Calculated properties

We ran r²SCAN on the 121Sb Mössbauer spectrum of TiPt6Sb in P4/mmm and found that its Sb IS vs. InSb is 0.99 mm/s, its signed quadrupole coupling constant (QCC) of Sb is -1.15 mm/s, its EFG tensor eigenvalue V_zz for Sb is 2.63 ×10²¹ V/m² and its quadrupole asymmetry parameter for antimony is 0.00.
We ran r²SCAN on the Mössbauer signal from 121Sb nuclei in half-Heusler ErPdSb and found that its Sb IS vs. InSb is 1.90 mm/s and its signed quadrupole coupling constant (QCC) of Sb is 0.00 mm/s.
When the Mössbauer signal from 121Sb nuclei in La6Sb2AsTe3 in C2/m, #12 is calculated with r2SCAN+rVV10, the Sb IS vs. InSb is 1.19 mm/s, the signed quadrupole coupling constant (QCC) of Sb is -0.71 mm/s, the EFG tensor eigenvalue V_zz for Sb is 1.62 ×10²¹ V/m² and the quadrupole asymmetry parameter for antimony is 0.21.
When the Mössbauer signal from 121Sb nuclei in BaSbP in P21/m, #11 is calculated with r2SCAN+rVV10, the Sb IS vs. InSb is -1.29 mm/s, the signed quadrupole coupling constant (QCC) of Sb is 16.84 mm/s, the EFG tensor eigenvalue V_zz for Sb is -38.4 ×10²¹ V/m² and the quadrupole asymmetry parameter for antimony is 0.05.